Simulation summary

crystal, space group, case, method, remark, result
PPt, No. 166, "-4.5% (0001) biaxial strain, out-of-plane dimension fixed", optB88-vdW, -, calculated energy gap 0.00 eV
CeMg2Si2, P4/mmm, -, r2SCAN meta-GGA, -, wavelength at the reflectance minimum 610 nm; reflectivity at the dip 48 %
BCaGaO4, No. 37, valence-band holes, r2SCAN + SOC, "The holes are so heavy that they may hop rather than move in bands, which the calculation assumes", (PF/τ)_max (300 K) 7.9 ×10¹⁰ W/(m K² s); (PF/τ)_max (600 K) 11 ×10¹⁰ W/(m K² s); (PF/τ)_max (900 K) 11 ×10¹⁰ W/(m K² s)
Rb2CdGeO4, I-4, -, DFT-LDA, -, calculated smallest direct gap 2.384 eV
full-Heusler Fe2GeTi, -, -, HSE06 hybrid DFT, -, calculated direct band gap 1.79 eV
CaPdAu, Imma, -, r2SCAN meta-GGA, -, density of states at the Fermi level with spin-orbit coupling 0.28 per eV per atom
AlCu2InS4, No. 82, conduction-band electrons, HSE06 + SOC, -, thermopower S with 1e+18 carriers/cm³ at 900 K -448 μV K⁻¹; thermopower S with 1e+19 carriers/cm³ at 900 K -256 μV K⁻¹; thermopower S with 1e+20 carriers/cm³ at 900 K -100 μV K⁻¹
RbLi2BrCl2, Immm, -, HSE06 hybrid DFT, -, mean atomic volume 24.8 Å3/atom
BeTe2Zn, No. 31, Te_{Zn} defect, r2SCAN+rVV10 with HSE06 band edges, -, unpaired electron number in the q = +2 state 0.00; unpaired electron number in the q = +1 state 1; unpaired electron number in the q = 0 state 0.00; unpaired electron number in the q = -1 state 1; unpaired electron number in the q = -2 state 0.00
CaIr2Si2, No. 139, -, r2SCAN meta-GGA, -, unscreened plasma frequency 4.6 eV; rms electron speed at E_F 0.73 ×10⁶ m/s; logarithmic moment ω_ln of the Eliashberg function 23 meV; λ-weighted rms phonon frequency √⟨ω²⟩ 31 meV; λ⟨ω²⟩ 200 meV²; phonon energy ħω where cumulative λ(ω) reaches λ/2 20 meV
Rb3Mo2Br9, P63/mmc, -, r2SCAN+U+rVV10, -, Bader volume averaged over Rb sites 29.4 Å3; Bader volume averaged over Mo sites 15.0 Å3; Bader volume averaged over Br sites 36.5 Å3
Bi2Cu2InO4Te2, No. 139, -, r2SCAN+rVV10, -, L* 57; CIELAB a* -1; CIELAB b* -9; CIELAB chroma 9
C6H12CuN6O10, No. 2, -, r2SCAN+U+rVV10, -, depth of the other spin channel's band edge below the valence band maximum 0.07 eV; CBM offset between the two spin channels 1.77 eV
Br8Cs3Rb3V, No. 166, -, HSE06 hybrid DFT, -, maximum absolute local magnetic moment on V (atomic-sphere integration) 2.65 μB
NaO6Si2Ti, No. 2, -, r2SCAN+U, -, high-frequency edge of the phonon DOS 1151 cm-1; frequency of the highest longitudinal optical (LO) mode at the Γ point 1149 cm-1; average phonon frequency ⟨ω⟩ 471 cm-1; Θ_D from the first moment of the phonon DOS 904 K; widest gap in the phonon density of states 101 cm-1; ZPVE 87.6 meV/atom
monolayer ZrNCl on Bi(01-12), -, -, r2SCAN+rVV10, -, ideal work of separation (unrelaxed) 0.260 J/m2; work function Φ of the contact 4.181 eV